Q: What does r²SCAN give for Ti₃MoN₄ (Pm3̄m)?
A: The cell volume (8 atoms) is 77.04 Å³.

Task: estimate the r²SCAN result for CdInAsS (Pmn2₁).
Answer: unit cell volume 215.3 Å³ and number of formula units Z 2

Task: estimate the mBEEF result for CsAlMo₂O₈ (P3̄m1).
Answer: conventional cell volume 223.7 Å³ and number of atoms in the cell 12

Q: What does r²SCAN give for CaCu2Si2 (I4/mmm)?
A: The unit cell volume is 160.5 Å³ and the number of formula units Z is 2.

Task: estimate the r²SCAN result for TlLa₃O₅ (R3̄m).
Answer: unit cell volume (hexagonal axes, Z = 6) 973.1 Å³ and volume per atom 18.02 Å³

Q: What does r²SCAN give for Ag₂CdTiS₂Te₂ (Fmm2)?
A: The cell volume (32 atoms) is 878.9 Å³ and the volume per atom is 27.46 Å³.

Task: estimate the r²SCAN result for TaB (I4₁/amd).
Answer: unit cell volume 179.7 Å³, number of atoms in the cell 16 and volume per atom 11.23 Å³

Task: estimate the r²SCAN result for Ti₃O (R3̄m).
Answer: cell volume (hexagonal axes, Z = 3) 161.3 Å³ and volume per atom 13.44 Å³

Q: What does r2SCAN+rVV10 give for Nb₅Cr (Cmmm)?
A: The conventional cell volume is 201.9 Å³ and the number of atoms in the cell is 12.

Q: What does HSE06+D3 give for HfSSe (Cm)?
A: The unit cell volume is 726.4 Å³, the number of atoms in the cell is 30 and the volume per atom is 24.21 Å³.

Task: estimate the r2SCAN+rVV10 result for LiCdI₃ (Pm).
Answer: unit cell volume 348.7 Å³ and number of atoms in the cell 10

Q: What does HSE06 give for LiTl5O8 (F-43m)?
A: The unit cell volume is 822.6 Å³, the number of formula units Z is 4 and the volume per atom is 14.69 Å³.

Task: estimate the PET-OMat-S (machine-learned potential) result for CuVS₂ (P3̄m1) (remark: not the ground state).
Answer: conventional cell volume (Z = 1) 60.33 Å³ and volume per atom 15.08 Å³

Q: What does PBE give for HfZr4Ti3Si8 (Pm)?
A: The cell volume (16 atoms) is 266.5 Å³.

Task: estimate the r²SCAN result for CrS (P6₃/mmc) (remark: not the ground state; doubtful).
Answer: conventional cell volume 66.78 Å³ and number of formula units Z 2

Task: estimate the rev-vdW-DF2 result for MgAu2SiSe4 (I-42m).
Answer: volume of the conventional unit cell 401.0 Å³, number of atoms in the cell 16 and volume per atom 25.06 Å³

Q: What does PBE give for Mg2SnGeO6 (R3)?
A: The unit cell volume (hexagonal axes, 30 atoms) is 320.8 Å³ and the volume per atom is 10.69 Å³.

Q: What does r2SCAN+U give for Mn₂IrO₆ (P2₁/c)?
A: The unit-cell volume (Z = 2) is 175.5 Å³.

Task: estimate the r2SCAN+D3(BJ) result for Ni₂CuTe₄S₂ (Cm).
Answer: unit-cell volume (Z = 2) 359.6 Å³

Q: What does PBE give for EuO (Fm-3m)?
A: The unit-cell volume is 129.8 Å³ and the number of formula units Z is 4.

Q: What does r²SCAN give for NaCl-type InTe?
A: The cell volume V is 241.8 Å³, the number of atoms in the cell is 8 and the volume per atom is 30.23 Å³.

Task: estimate the PBEsol result for Pd3Ag8 (C2/m).
Answer: conventional cell volume (Z = 2) 352.1 Å³

Q: What does r²SCAN give for Th₂ZrH₆ (P6̄2m)?
A: The unit cell volume is 101.0 Å³ and the number of formula units Z is 1.

Q: What does rVV10 give for C28H12F4N4O2S2 (P-1)?
A: The unit-cell volume (52 atoms) is 568.5 Å³ and the volume per atom is 10.93 Å³.